Simulation summary

Cu₂RuGa (P4/mmm) by r²SCAN → interband ε2 (3 eV) 13, interband ε2 (5 eV) 6.6
Sc₄NiRh₂Pt (R3̄m) by r²SCAN → resistivity times mean free path along worst axis 16.3 ×10⁻¹⁶ Ω m²
Ni₂B (101) covered by Pt (111) by r2SCAN+rVV10 → work of separation 4.33 J/m², work of adhesion (at most twice the metal's surface energy) 4.20 J/m², contact angle 0 degrees, spacing 1.59 Å
C₆H₄Cl₂MnN₂ (P2₁/c) by HSE → calculated least direct gap 3.42 eV
NaSi₁₀As₄ (C2/m) by r²SCAN → volume 22.6 Å³ per atom
Ta₄Rh₃Pd₉ (P6̄m2) by r²SCAN → interband ε2 (0.5 eV) 19, interband ε2 (0.75 eV) 19, interband ε2 (1 eV) 26, interband ε2 (1.25 eV) 30, interband ε2 (1.5 eV) 32, interband ε2 (2 eV) 36
In2O3 (Pbcn), at 300 K by r²SCAN → lattice thermal conductivity within one 100 nm grain (a) 6.4 W/(m K), lattice thermal conductivity within one 100 nm grain (b) 6.4 W/(m K), lattice thermal conductivity within one 100 nm grain (c) 6.2 W/(m K)
MgNiO2 (R-3m), temperature: 300, grain: 20 by Boltzmann equation in r2SCAN+U (remark: without scattering by spins) → mean lattice thermal conductivity at 300 K by the Boltzmann equation in r2SCAN+U 25.79 W/(m K), lattice thermal conductivity in its worst direction at 300 K by the Boltzmann equation in r2SCAN+U 22.66 W/(m K), ratio of the best direction's lattice thermal conductivity to the worst's at 300 K by the Boltzmann equation in r2SCAN+U 1.21, mean lattice thermal conductivity in r2SCAN+U at 300 K in grains of 20 nm 9.7 W/(m K)
Lu6NpO12 (R-3) by r²SCAN → site moments (Np) 1.02 μB
Fr₂CuScCl₆ (Fm3̄m) by r2SCAN+rVV10 → energy above hull 32 meV/atom, density 4.85 g/cm³, formation energy with spin-orbit coupling -2.095 eV/atom
MoW6 (C2/m), at 6 GPa by r²SCAN → lattice constant a 18.11 Å, lattice constant b 4.453 Å, lattice constant c 2.730 Å, density 18.18 g/cm³, mean distance to the nearest neighbour 2.727 Å, shortest distance from W to its first shell of neighbours 2.725 Å
RbKMnF4 (I4mm) by r2SCAN+U → hole mass (in the ab plane) 27 m_e
Ni5CuZn3 (I4mm) by r²SCAN → bulk modulus 179 GPa
Li6CaCeO6 (P-31c) by r²SCAN → quadrupole coupling size (Ca) 1.07 MHz, highest NQR line (Ca) 0.229 MHz, field gradient Vzz (Ce) -15.7 ×10²¹ V/m², field gradient's asymmetry (Ce) 0.00, field gradient Vzz (O) 1.53 ×10²¹ V/m², field gradient's asymmetry (O) 0.50
Sc₂IrO₆ (P4₂/mnm), (1 1 0) face, O termination above 2 O by r²SCAN → surface energy 0.99 J/m²
barium tetragermanate-type BaSi₄O₉ (P321) by r²SCAN → mean linear thermal expansion at 300 K 4.7 ppm/K, mean linear thermal expansion from 300 to 1000 K 6.1 ppm/K, fully quasi harmonic thermal expansion at 300 K 4.7 ppm/K, mean Gruneisen parameter at 300 K 0.77, thermal pressure at 300 K 1.7 MPa/K, zero point swelling 0.69 % of volume